Simulation summary

According to HSEsol, LiBaP (space group P6$_{3}$/mmc) has a volume of the conventional unit cell (6 atoms) of 148.7 Å³ and a volume per atom of 24.79 Å³.
At the r2SCAN+U+rVV10 level, Tl$_{2}$TiCl$_{5}$ (space group P4/mmm) shows a volume of the conventional unit cell of 231.4 Å³ and a number of atoms in the cell of 8.